Sn6Mn6Sm (space group P6/mmm) | r²SCAN | unit cell volume (Z = 1): 259.3 Å³ | volume per atom: 19.95 Å³
Al2GaIn2Sb5 (space group Imm2) | DFT-LDA | volume of the unit cell (20 atoms): 610.1 Å³ | volume per atom: 30.50 Å³
Zr2InNaO6 (space group P4/mmm) | GGA-PBEsol | unit cell volume (Z = 1): 135.3 Å³
NiPt2ZrSi4 (space group Pm) | GGA-PBEsol | unit-cell volume: 121.7 Å³ | number of atoms in the cell: 8
BaFeRhP2 (space group I-4m2) | rVV10 | unit cell volume (10 atoms): 194.2 Å³
OsKOBr4 (space group C2/m) | vdW-DF-cx | volume of the unit cell: 345.9 Å³ | number of formula units Z: 2 | volume per atom: 24.71 Å³
PtI2Br2 (space group P2/m) | rVV10 | cell volume: 151.7 Å³ | number of atoms in the cell: 5
PtPdFr2H4 (space group Amm2) | HSE | cell volume: 374.6 Å³ | number of atoms in the cell: 16
Mo7Al (space group Cmmm) | GGA-PBEsol | unit-cell volume (Z = 2): 242.8 Å³
Na3Ba3Sb2Bi (space group P-62m) | GGA-PBEsol | conventional cell volume (Z = 1): 312.9 Å³ | volume per atom: 34.77 Å³
Ti2HfGeO8 (space group Cmmm) | r2SCAN+rVV10 | unit cell volume (24 atoms): 254.1 Å³
V2SnPbH2 (space group Pmm2) | GGA-PBE (remark: doubtful) | volume of the unit cell (6 atoms): 85.40 Å³
Ni2TiB (space group Fm-3m) | SevenNet-0 (machine-learned potential) | unit cell volume: 159.5 Å³ | number of formula units Z: 4
ZnSO4 (space group Pnma) | MACE-MPA-0 (machine-learned potential) | unit cell volume (Z = 4): 290.9 Å³
CdMg2O3 (space group P-3m1) | r²SCAN | unit cell volume (6 atoms): 63.27 Å³
Bi4LaCs5Te10 (space group C2/m) | r2SCAN+rVV10 | cell volume (Z = 2): 1639 Å³ | volume per atom: 40.97 Å³